{"compound": "Cu3InC", "space_group": "Pm-3m", "method": "GGA-PBEsol", "wavenumber of the lowest-lying optical phonon at the Brillouin zone centre (negative if imaginary) [cm-1]": 51.46}
{"compound": "LiHS", "space_group": "Ama2", "method": "PBE0", "wavenumber of the lowest-lying optical phonon at the Brillouin zone centre (negative if imaginary) [cm-1]": 133.7}